DFT results

r2SCAN run on TiMnCoGe [F-43m] finished: frequency of the highest phonon mode = 379 cm^-1, maximum longitudinal phonon frequency at the Gamma point = 371 cm^-1, average phonon wavenumber = 241 cm^-1, Θ_D from the first moment of the phonon DOS = 463 K, largest gap in the vibrational density of states (VDOS) = 0 cm^-1, zero-point vibrational energy = 44.9 meV/atom
r²SCAN+U run on SrCoAs2O7 [P21/c] finished: frequency of the highest phonon mode = 926 cm^-1, maximum longitudinal phonon frequency at the Gamma point = 923 cm^-1, average phonon wavenumber = 382 cm^-1, Θ_D from the first moment of the phonon DOS = 733 K, largest gap in the vibrational density of states (VDOS) = 169 cm^-1, zero-point vibrational energy = 71.1 meV/atom
r2SCAN run on Mg2ZrO4 [C2/m] finished: frequency of the highest phonon mode = 754 cm^-1, maximum longitudinal phonon frequency at the Gamma point = 750 cm^-1, average phonon wavenumber = 384 cm^-1, Θ_D from the first moment of the phonon DOS = 736 K, largest gap in the vibrational density of states (VDOS) = 0 cm^-1, zero-point vibrational energy = 71.4 meV/atom
r2SCAN run on LiNbO3-type zinc metatitanate finished: frequency of the highest phonon mode = 791 cm^-1, maximum longitudinal phonon frequency at the Gamma point = 791 cm^-1, average phonon wavenumber = 354 cm^-1, Θ_D from the first moment of the phonon DOS = 680 K, largest gap in the vibrational density of states (VDOS) = 105 cm^-1, zero-point vibrational energy = 65.9 meV/atom
r²SCAN+rVV10 run on ordered Hg0.5Zn0.5Se [Pmn2_1] finished: frequency of the highest phonon mode = 233 cm^-1, maximum longitudinal phonon frequency at the Gamma point = 233 cm^-1
r²SCAN+rVV10 run on K5Te3 [I4/m] finished: frequency of the highest phonon mode = 182 cm^-1, average phonon wavenumber = 92 cm^-1, Θ_D from the first moment of the phonon DOS = 176 K, largest gap in the vibrational density of states (VDOS) = 0 cm^-1, zero-point vibrational energy = 17.1 meV/atom, constant-volume specific heat (Cv, 298 K) = 0.339 kJ/(kg K)
r2SCAN run on high-pressure rhombohedral Berthollet's salt finished: frequency of the highest phonon mode = 1027 cm^-1, maximum longitudinal phonon frequency at the Gamma point = 1027 cm^-1, average phonon wavenumber = 364 cm^-1, Θ_D from the first moment of the phonon DOS = 699 K, largest gap in the vibrational density of states (VDOS) = 309 cm^-1, zero-point vibrational energy = 67.7 meV/atom
r²SCAN+U run on Cu2FeAlO4 [P-3m1] finished: frequency of the highest phonon mode = 836 cm^-1, average phonon wavenumber = 369 cm^-1, Θ_D from the first moment of the phonon DOS = 708 K, largest gap in the vibrational density of states (VDOS) = 0 cm^-1, zero-point vibrational energy = 68.7 meV/atom, constant-volume specific heat (Cv, 298 K) = 0.547 kJ/(kg K)